film of HfH2 on AlGaN2(000-1) by r²SCAN -> specific interface energy γi 1.06 J/m²
film of Al on β-Ga2O3(100) by r²SCAN -> specific interface energy γi -4.44 J/m²
film of Hf5Ge3 on 6H-SiC(000-1) by r²SCAN -> specific interface energy γi 1.50 J/m²
film of Sc2Sb on c-BN(001) by r²SCAN -> specific interface energy γi 0.80 J/m²
film of NbGe2 on GaN(0001) by r²SCAN -> specific interface energy γi 2.00 J/m²
film of Pd2Si on AlGaAs2(110) by r²SCAN -> specific interface energy γi 0.96 J/m²
film of Os on Ge(100) by r²SCAN -> specific interface energy γi 1.72 J/m²
YSe on 3C-SiC(001) by r²SCAN -> specific interface energy γi 1.64 J/m²
film of PtAl2 on AlGaN2(000-1) by r²SCAN -> specific interface energy γi 1.06 J/m²
film of CuTe on GaN(10-10) by r²SCAN -> specific interface energy γi 1.61 J/m²
film of MoB on N-terminated diamond(100) by r²SCAN -> specific interface energy γi 4.48 J/m²
TaIr3 on AlAs(001) by r²SCAN -> specific interface energy γi 1.16 J/m²
film of In on GaAs(100) by r²SCAN -> specific interface energy γi 0.28 J/m²
Tm on 6H-SiC(0001) by r²SCAN -> specific interface energy γi 0.46 J/m²
film of IrSi on CdS(10-10) by r²SCAN -> specific interface energy γi 1.67 J/m²
film of MoIr3 on Ga2AsP(001) by r²SCAN -> specific interface energy γi 1.47 J/m²